Calculated properties

crystal; symmetry; case; functional; energy relative to the C2/m ordering with 42% unlike pairs [meV atom⁻¹]
In3AlSb4; C2/m; C2/m order with 46% unlike pairs; PET-MAD-S 1.6 (machine-learned potential); 8.943